Calculations on In2 Se3 Te1 Zn1 in P1 with HSE06 + SOC yield an undoped electrical conductivity over relaxation time along the best-conducting direction at 900 K of 0.00035 ×10¹⁸ per Ω m s, a σ/τ (no doping, second principal direction, T = 900 K) of 0.00021 ×10¹⁸ per Ω m s and an undoped electrical conductivity over relaxation time along the third principal axis at 900 K of 0.00019 ×10¹⁸ per Ω m s.

Calculations on Ge1 Hg1 Se1 in C2/m with HSE06 + SOC yield an undoped electrical conductivity over relaxation time along the third principal axis at 300 K of 28 ×10¹⁸ per Ω m s, an undoped electrical conductivity over relaxation time along the third principal axis at 600 K of 30 ×10¹⁸ per Ω m s and an undoped electrical conductivity over relaxation time along the third principal axis at 900 K of 33 ×10¹⁸ per Ω m s.

Calculations on α-SnS in Pnma with r²SCAN + SOC (remark: The undoped crystal's own electrons and holes change the coefficient by 10 μV/K or more up to 10¹⁸ per cm³ at 600 K and up to 10¹⁹ at 900 K, and the second set's often at heavier doping and lower temperature too. Those values hang on the gap, and on giving electrons and holes the same relaxation time. r2SCAN usually makes a gap too narrow. HSE06 gives these bands a gap of 0.66 eV) yield an intrinsic a-axis conductivity per unit relaxation time (σa/τ) at T = 300 K of 0.00020 ×10¹⁸ per Ω m s, an intrinsic a-axis conductivity per unit relaxation time (σa/τ) at T = 600 K of 0.050 ×10¹⁸ per Ω m s, an intrinsic a-axis conductivity per unit relaxation time (σa/τ) at T = 900 K of 0.41 ×10¹⁸ per Ω m s, an undoped electrical conductivity over relaxation time along the b axis at 300 K of 0.00024 ×10¹⁸ per Ω m s, an undoped electrical conductivity over relaxation time along the b axis at 600 K of 0.059 ×10¹⁸ per Ω m s and an undoped electrical conductivity over relaxation time along the b axis at 900 K of 0.47 ×10¹⁸ per Ω m s.

With r²SCAN + SOC, we obtain for Cu2 O4 W1 in P-1 (remark: The undoped crystal's own electrons and holes change the coefficient by 10 μV/K or more up to 10¹⁹ per cm³ at 900 K, and the second set's often at heavier doping and lower temperature too. Those values, of which some even have their sign reversed, hang on the gap, and on giving electrons and holes the same relaxation time. r2SCAN usually makes a gap too narrow. HSE06 gives these bands a gap of 2.29 eV; The holes are so heavy that they may hop rather than move in bands, which the calculation assumes) an undoped electrical conductivity over relaxation time along the best-conducting direction at 600 K of 7e-05 ×10¹⁸ per Ω m s, an undoped electrical conductivity over relaxation time along the best-conducting direction at 900 K of 0.0059 ×10¹⁸ per Ω m s, a σ/τ (no doping, second principal direction, T = 600 K) of 4.6e-05 ×10¹⁸ per Ω m s, a σ/τ (no doping, second principal direction, T = 900 K) of 0.0030 ×10¹⁸ per Ω m s, an undoped electrical conductivity over relaxation time along the third principal axis at 600 K of 2.7e-05 ×10¹⁸ per Ω m s and an undoped electrical conductivity over relaxation time along the third principal axis at 900 K of 0.0019 ×10¹⁸ per Ω m s.

Calculations on Cs2SnI6 in Fm-3m with r²SCAN + SOC (remark: The undoped crystal's own electrons and holes change the coefficient by 10 μV/K or more up to 10¹⁸ per cm³ at 300 K, up to 10¹⁹ at 600 K and up to 10²⁰ at 900 K, and the second set's often at heavier doping and lower temperature too. Those values, of which some even have their sign reversed, hang on the gap, and on giving electrons and holes the same relaxation time. r2SCAN usually makes a gap too narrow. HSE06 gives these bands a gap of 0.64 eV) yield an undoped electrical conductivity over relaxation time at 300 K of 0.027 ×10¹⁸ per Ω m s, an undoped electrical conductivity over relaxation time at 600 K of 0.55 ×10¹⁸ per Ω m s and an undoped electrical conductivity over relaxation time at 900 K of 1.9 ×10¹⁸ per Ω m s.

With HSE06 + SOC, we obtain for Ge1 Hg2 Se4 in I-4 an intrinsic a-axis conductivity per unit relaxation time (σa/τ) at T = 600 K of 5.1e-05 ×10¹⁸ per Ω m s, an intrinsic a-axis conductivity per unit relaxation time (σa/τ) at T = 900 K of 0.0043 ×10¹⁸ per Ω m s, an intrinsic c-axis conductivity normalised by the relaxation time τ at 600 K of 4.5e-05 ×10¹⁸ per Ω m s and an intrinsic c-axis conductivity normalised by the relaxation time τ at 900 K of 0.0037 ×10¹⁸ per Ω m s.

Calculations on As1 Ca2 Mg1 P1 in Cmc21 with r²SCAN + SOC yield an undoped electrical conductivity over relaxation time at 900 K of 0.00025 ×10¹⁸ per Ω m s.

Calculations on BaAg2SnSe2S2 in C2 with HSE06 + SOC yield an undoped electrical conductivity over relaxation time along the best-conducting direction at 600 K of 7.7e-05 ×10¹⁸ per Ω m s, an undoped electrical conductivity over relaxation time along the best-conducting direction at 900 K of 0.0048 ×10¹⁸ per Ω m s, a σ/τ (no doping, second principal direction, T = 600 K) of 6.3e-05 ×10¹⁸ per Ω m s, a σ/τ (no doping, second principal direction, T = 900 K) of 0.0039 ×10¹⁸ per Ω m s, an undoped electrical conductivity over relaxation time along the third principal axis at 600 K of 3.6e-05 ×10¹⁸ per Ω m s and an undoped electrical conductivity over relaxation time along the third principal axis at 900 K of 0.0022 ×10¹⁸ per Ω m s.

With HSE06 + SOC, we obtain for Ir1 P1 Te1 in P213 an undoped electrical conductivity over relaxation time at 900 K of 0.0011 ×10¹⁸ per Ω m s.

With r²SCAN + SOC, we obtain for S1 Se1 Sn1 Sr1 in Pmm2 (remark: The undoped crystal's own electrons and holes change the coefficient by 10 μV/K or more up to 10¹⁸ per cm³ at 600 K and up to 10¹⁹ at 900 K, and the second set's often at heavier doping and lower temperature too. Those values hang on the gap, and on giving electrons and holes the same relaxation time. r2SCAN usually makes a gap too narrow. HSE06 gives these bands a gap of 0.47 eV) an intrinsic c-axis conductivity normalised by the relaxation time τ at 300 K of 0.0021 ×10¹⁸ per Ω m s, an intrinsic c-axis conductivity normalised by the relaxation time τ at 600 K of 0.12 ×10¹⁸ per Ω m s and an intrinsic c-axis conductivity normalised by the relaxation time τ at 900 K of 0.61 ×10¹⁸ per Ω m s.

With r²SCAN + SOC, we obtain for CrB-type SrGe in Cmcm (remark: The undoped crystal's own electrons and holes change the coefficient by 10 μV/K or more up to 10²¹ per cm³ at 300 K, up to 10²¹ at 600 K and up to 10²¹ at 900 K, and the second set's often at heavier doping and lower temperature too. Those values, of which some even have their sign reversed, hang on the overlap, and on giving electrons and holes the same relaxation time. r2SCAN can close a real gap) an intrinsic c-axis conductivity normalised by the relaxation time τ at 300 K of 230 ×10¹⁸ per Ω m s, an intrinsic c-axis conductivity normalised by the relaxation time τ at 600 K of 230 ×10¹⁸ per Ω m s and an intrinsic c-axis conductivity normalised by the relaxation time τ at 900 K of 230 ×10¹⁸ per Ω m s.

With HSE06 + SOC, we obtain for ordered ZnSnSb0.5P1.5 in C2 an undoped electrical conductivity over relaxation time at 600 K of 0.00015 ×10¹⁸ per Ω m s and an undoped electrical conductivity over relaxation time at 900 K of 0.0079 ×10¹⁸ per Ω m s.

With r²SCAN + SOC, we obtain for F1 Sb1 Sr1 Zn1 in P4/nmm (remark: The undoped crystal's own electrons and holes change the coefficient by 10 μV/K or more up to 10¹⁹ per cm³ at 300 K, up to 10²⁰ at 600 K and up to 10²⁰ at 900 K, and the second set's often at heavier doping and lower temperature too. Those values, of which some even have their sign reversed, hang on the gap, and on giving electrons and holes the same relaxation time. r2SCAN usually makes a gap too narrow. HSE06 gives these bands a gap of 0.35 eV) an intrinsic a-axis conductivity per unit relaxation time (σa/τ) at T = 300 K of 3.8 ×10¹⁸ per Ω m s, an intrinsic a-axis conductivity per unit relaxation time (σa/τ) at T = 600 K of 8.6 ×10¹⁸ per Ω m s, an intrinsic a-axis conductivity per unit relaxation time (σa/τ) at T = 900 K of 14 ×10¹⁸ per Ω m s, an intrinsic c-axis conductivity normalised by the relaxation time τ at 300 K of 0.031 ×10¹⁸ per Ω m s, an intrinsic c-axis conductivity normalised by the relaxation time τ at 600 K of 0.039 ×10¹⁸ per Ω m s and an intrinsic c-axis conductivity normalised by the relaxation time τ at 900 K of 0.045 ×10¹⁸ per Ω m s.

With r²SCAN + SOC, we obtain for LiMgAuSn in F-43m (remark: The undoped crystal's own electrons and holes change the coefficient by 10 μV/K or more up to 10²⁰ per cm³ at 300 K, up to 10²¹ at 600 K and up to 10²¹ at 900 K, and the second set's often at heavier doping and lower temperature too. Those values, of which some even have their sign reversed, hang on the overlap, and on giving electrons and holes the same relaxation time. r2SCAN can close a real gap. HSE06 gives these bands no gap) an undoped electrical conductivity over relaxation time at 300 K of 260 ×10¹⁸ per Ω m s, an undoped electrical conductivity over relaxation time at 600 K of 260 ×10¹⁸ per Ω m s and an undoped electrical conductivity over relaxation time at 900 K of 270 ×10¹⁸ per Ω m s.

With r²SCAN + SOC, we obtain for HfTi2Ni2Pd2As4 in Pm (remark: The undoped crystal's own electrons and holes change the coefficient by 10 μV/K or more up to 10²⁰ per cm³ at 300 K, up to 10²¹ at 600 K and up to 10²¹ at 900 K, and the second set's often at heavier doping and lower temperature too. Those values, of which some even have their sign reversed, hang on the overlap, and on giving electrons and holes the same relaxation time. r2SCAN can close a real gap. HSE06 gives these bands no gap) an undoped electrical conductivity over relaxation time at 300 K of 11 ×10¹⁸ per Ω m s, an undoped electrical conductivity over relaxation time at 600 K of 17 ×10¹⁸ per Ω m s and an undoped electrical conductivity over relaxation time at 900 K of 21 ×10¹⁸ per Ω m s.

Calculations on Ba1 N2 Ti1 in P4/nmm with HSE06 + SOC yield an intrinsic a-axis conductivity per unit relaxation time (σa/τ) at T = 900 K of 0.00061 ×10¹⁸ per Ω m s.